1. PtZnSi in Pnma: DFT (r2SCAN) ρλ product along the least favorable axis 24.9 ×10⁻¹⁶ Ω m²